r2SCAN gives the (310) surface of FePd4 (I4/m) a work function of 4.74 eV.
r2SCAN predicts that La₂ScRh₃Ge₄ (P4̄m2, no. 115) has a plasma frequency of 3.95 eV, a √⟨v_F²⟩ of 4.66 ×10⁵ m/s, a ρ0λ product of 15.6 ×10⁻¹⁶ Ω m², a minimum plasma frequency of 2.08 eV, a highest plasma frequency ωp in any direction of 4.60 eV and a ρλ product along the best axis of 11.8 ×10⁻¹⁶ Ω m².
r2SCAN predicts that ErWO₄Cl (C2/m, no. 12) (remark: elastically unstable) has a mass density of 6.30 g/cm³.
r2SCAN+U gives In₂AlVO₆ (R3, no. 146) (temperature: 600 K) a lattice contribution to the thermal conductivity parallel to a of 4.1 W/mK, a lattice thermal conductivity along the b axis of 4.1 W/mK and a κ_lat (c axis) of 4.3 W/mK.
r2SCAN+rVV10 predicts that C₁₂H₁₀O₂S₂ (P2₁/c, no. 14) has an electron effective mass for density of states calculations of 5.3 m₀, an effective density of states for electrons at room temperature of 3e+20 cm^-3, an energy distance from the lowest conduction band to the next of 0.00 eV, an effective mass of holes of 6.9 m₀, a valence band DOS mass of 6.3 m₀ and a NV (300 K) of 4e+20 cm^-3.
r2SCAN+rVV10 predicts that P6/mmm HfB2(0001) on Aem2 Bi2TeO5(100) has a shortest distance across the interface of 2.04 Å and a potential step due to the interface dipole of 0.0616 eV.
r2SCAN predicts that BaSi₆N₈ (Imm2, no. 44) has a maximum TSM electromechanical coupling k² of 1.5 %, a maximum effective transverse piezoelectric stress constant of a clamped thin film of 0.56 C/m² and a maximum energy harvesting figure of merit of 3.4 GPa.
r2SCAN+rVV10 predicts that CsMgAsS3 (P21/m) has an As–S nearest-neighbor distance of 2.24 Å, a Mg–S nearest-neighbor distance of 2.42 Å and a Cs–S nearest-neighbor distance of 3.47 Å.
r2SCAN gives YMn2Ga2C (P4/mmm) (-3% uniaxial strain along [100]) a lowest zone-centre optic mode frequency (negative when imaginary) of 142.5 cm-1.
HSE06 predicts that a Ti interstitial in In₂Ti₂O₇ (C2/m, no. 12) has a transition level ε(4+/3+) measured from the VBM of 2.64 eV, a transition level ε(4+/3+) measured down from the CBM of 2.22 eV, a transition level ε(1+/0) measured from the VBM of 4.28 eV and a transition level ε(1+/0) measured down from the CBM of 0.58 eV.
r2SCAN + SOC predicts that holes in TiGe₂O₆ (C2/c, no. 15) has a Seebeck coefficient (1e+18 cm⁻³ doping, 300 K) of 685 μV K⁻¹, a Seebeck coefficient (1e+19 cm⁻³ doping, 300 K) of 487 μV K⁻¹, a Seebeck coefficient (1e+20 cm⁻³ doping, 300 K) of 292 μV K⁻¹ and a Seebeck coefficient (1e+21 cm⁻³ doping, 300 K) of 121 μV K⁻¹.
r2SCAN predicts that CrCoB (Fmmm, no. 69) has a formation enthalpy of -0.18 eV/atom.
HSE06 gives CuMn2SnCl8 (P2/m) a maximum absolute local magnetic moment on Mn (atomic-sphere integration) of 4.47 Bohr magnetons and a maximum absolute local magnetic moment on Cu (atomic-sphere integration) of 0.66 Bohr magnetons.
rev-vdW-DF2 gives Pt₃NiTe₈ (R3̄m, no. 166) (constrained to the Pt₃NiSe₈ lattice) a density of electronic states g(E) within roughly 0.4 eV on either side of the Fermi level of 0.475 states/eV per atom.
HSE06 gives MgAl₂SiO₆ (R3, no. 146) a formation enthalpy of -2.96 eV/atom.
r2SCAN gives warwickite MgScO(BO₃) an average Bader volume of Mg of 4.8 Å^3, an average Bader volume of Sc of 8.3 Å^3, an average Bader volume of B of 1.6 Å^3 and an average Bader volume of O of 14.2 Å^3.
r2SCAN gives Hf₂Al₃Ge₃ (P4̄m2, no. 115) a reflectance at 450 nm of 59 %, a reflectance at 550 nm of 58 %, a reflectance at 633 nm of 57 % and a reflectance at 650 nm of 57 %.
r2SCAN gives Sr₂PdPt₂ (Immm, no. 71) an ε1 at 633 nm of 1.3 and an ε″(633 nm) of 9.2.
HSE06 gives SrIn2As2 (P63/mmc) a formation enthalpy of -0.73 eV/atom.
LDA gives VRhGe (F-43m) a lowest zone-centre optic mode frequency (negative when imaginary) of 221.5 cm-1.
r2SCAN+rVV10 predicts that SnN₂Te₂ (C2/m, no. 12) has a plasma frequency of 1.11 eV, a √⟨v_F²⟩ of 2.33 ×10⁵ m/s, a ρ0λ product of 105 ×10⁻¹⁶ Ω m², a minimum plasma frequency of 0.13 eV, a highest plasma frequency ωp in any direction of 1.37 eV and a ρλ product along the best axis of 68.7 ×10⁻¹⁶ Ω m².
HSE06 gives Ba₂ScAlO₅ (P6₃/mmc, no. 194) a volume of 15.8 Å³ per atom.
r2SCAN predicts that ordered Sn₀.₅Ge₀.₅S₂ (I4̄, no. 82) (1/1 superlattice) has a mass density of 3.352 g/cm³, a mean distance to the closest neighbouring atom of 2.253 Å, a length of lattice vector a of 5.799 Å, a lattice constant c of 9.416 Å, an average bond length from Ge to its 4 closest atoms of 2.221 Å and an average bond length from Sn to its 4 closest atoms of 2.417 Å.
r2SCAN+rVV10 predicts that CsTl₅Bi₂ (Immm, no. 71) has a magnitude of e²qQ/h at the Bi site of 196 MHz and a highest Bi NQR frequency of 30.8 MHz.